Compound	Symmetry	Functional	NV (300 K) [per cm³]	Splitting between the top valence band and the next same-spin band [eV]	Splitting between the highest spin-up and highest spin-down valence states [eV]
BiCrF6	R-3	r²SCAN+U	2.5e+20	0.14	1.18
Li₃PuS₃	#148	r²SCAN	9.2e+20	0.00	1.66